First-principles data

We ran PET-MAD-S 1.6 (machine-learned potential) on Al₂SnWO₈ in Cm, no. 8 and found that its unit cell volume is 283.6 Å³ and its number of atoms in the cell is 24.